First-principles data

## tetragonal Sc2Ir5AlB2 (scandium iridium aluminum boride) [P4/mbm], plane: (0 0 1), along: 1 0 0
DFT-r2SCAN results
τ_ideal on (001) along [100]: 20.8 GPa
γ at τ_max: 25 %